## Cu2CdSnTe4 (I-42m)
r2SCAN results
lowest ω_opt(Γ) (< 0 if imaginary): 44.22 cm^-1

## tetragonal Rb2K5O2I3 (I4/mmm)
HSE06 results
calculated Eg^dir: 2.40 eV
calculated band gap in the presence of spin-orbit coupling: 2.39 eV
calculated lowest direct bandgap including spin-orbit interaction: 2.39 eV

## tetragonal LaRuPdSi2 (I-4m2)
r2SCAN results
shear elastic modulus: 80.0 GPa
E: 199 GPa
Poisson's ratio σ: 0.24
mass per unit volume: 7.48 g/cm³
bulk modulus under hydrostatic loading: 125 GPa
universal elastic anisotropy index: 0.62

## orthorhombic CsPbBr3
r2SCAN+rVV10 shifted to the HSE06 gap results
direct-transition absorption onset at α = 1 × 10⁴ cm⁻¹: 3.86 eV
calculated absorption threshold measured from the band-gap energy: 0.15 eV
direct-transition absorption onset at α = 10 × 10⁴ cm⁻¹: 4.62 eV
absorption coefficient at 589 nm from direct transitions: 0.00 per μm
ideal solar cell efficiency for a 0.5 μm thick absorber with direct absorption only: 0.1 %

## VMo2Te6 (C2/m)
r2SCAN+rVV10 results
(ρλ)_max (worst transport axis): 190 ×10⁻¹⁶ Ω m²

## monoclinic C14S4F8 (P21/c)
r2SCAN + spin-orbit coupling results
Eg (r2SCAN+SOC): 2.44 eV

## orthorhombic SrMoFe (Imma)
r2SCAN results
magnetic moment per atom: 0.0 μ_B/atom

## tetragonal Cu3NiS4 (I-42m)
r2SCAN results
saturation magnetic polarisation Js: 0.13 T
spin polarization P at the Fermi energy: 7 %